Task: estimate the HSE06 with spin–orbit coupling result for mobile holes (h⁺) in K₂GeSe₃ (space group P1̄).
Answer: thermopower at 900 K for a doping level of 1e+18 cm⁻³ 761 μV K⁻¹, thermopower at 900 K for a doping level of 1e+19 cm⁻³ 563 μV K⁻¹, thermopower at 900 K for a doping level of 1e+20 cm⁻³ 365 μV K⁻¹ and thermopower at 900 K for a doping level of 1e+21 cm⁻³ 170 μV K⁻¹

Task: estimate the HSE06 with spin–orbit coupling result for mobile holes (h⁺) in Sr₃Ga₂P₄ (space group Pnnm).
Answer: thermopower at 900 K for a doping level of 1e+18 cm⁻³ 602 μV K⁻¹, thermopower at 900 K for a doping level of 1e+19 cm⁻³ 412 μV K⁻¹, thermopower at 900 K for a doping level of 1e+20 cm⁻³ 223 μV K⁻¹ and thermopower at 900 K for a doping level of 1e+21 cm⁻³ 80 μV K⁻¹

Q: What does HSE06 with spin–orbit coupling give for electrons in Na6WP4 (space group P63mc)?
A: The thermopower at 900 K for a doping level of 1e+18 cm⁻³ is -758 μV K⁻¹, the thermopower at 900 K for a doping level of 1e+19 cm⁻³ is -560 μV K⁻¹, the thermopower at 900 K for a doping level of 1e+20 cm⁻³ is -362 μV K⁻¹ and the thermopower at 900 K for a doping level of 1e+21 cm⁻³ is -167 μV K⁻¹.

Task: estimate the HSE06 with spin–orbit coupling result for electrons in the conduction band of Ca₄SbAsO (space group I4mm).
Answer: thermopower at 900 K for a doping level of 1e+18 cm⁻³ -511 μV K⁻¹, thermopower at 900 K for a doping level of 1e+19 cm⁻³ -316 μV K⁻¹ and thermopower at 900 K for a doping level of 1e+20 cm⁻³ -148 μV K⁻¹

Q: What does HSE06 with spin–orbit coupling give for mobile holes (h⁺) in YBiSe₃ (space group P2₁/m)?
A: The thermopower at 900 K for a doping level of 1e+18 cm⁻³ is 580 μV K⁻¹, the thermopower at 900 K for a doping level of 1e+19 cm⁻³ is 411 μV K⁻¹, the thermopower at 900 K for a doping level of 1e+20 cm⁻³ is 222 μV K⁻¹ and the thermopower at 900 K for a doping level of 1e+21 cm⁻³ is 98 μV K⁻¹.

Q: What does r2SCAN with spin–orbit coupling give for electrons in the conduction band of SrTiO₃ (space group P2₁/m) (remark: The electrons are so heavy that they may hop rather than move in bands, which the calculation assumes)?
A: The thermopower at 900 K for a doping level of 1e+18 cm⁻³ is -867 μV K⁻¹, the thermopower at 900 K for a doping level of 1e+19 cm⁻³ is -668 μV K⁻¹, the thermopower at 900 K for a doping level of 1e+20 cm⁻³ is -470 μV K⁻¹ and the thermopower at 900 K for a doping level of 1e+21 cm⁻³ is -274 μV K⁻¹.

Task: estimate the HSE06 with spin–orbit coupling result for electrons in RhV3O9 (space group C2/c).
Answer: thermopower at 900 K for a doping level of 1e+18 cm⁻³ -714 μV K⁻¹, thermopower at 900 K for a doping level of 1e+19 cm⁻³ -516 μV K⁻¹, thermopower at 900 K for a doping level of 1e+20 cm⁻³ -322 μV K⁻¹ and thermopower at 900 K for a doping level of 1e+21 cm⁻³ -145 μV K⁻¹

Q: What does r2SCAN with spin–orbit coupling give for electrons in the conduction band of Ca₂ZnMoO₆ (space group P2₁/c)?
A: The thermopower at 900 K for a doping level of 1e+18 cm⁻³ is -840 μV K⁻¹, the thermopower at 900 K for a doping level of 1e+19 cm⁻³ is -641 μV K⁻¹, the thermopower at 900 K for a doping level of 1e+20 cm⁻³ is -443 μV K⁻¹ and the thermopower at 900 K for a doping level of 1e+21 cm⁻³ is -249 μV K⁻¹.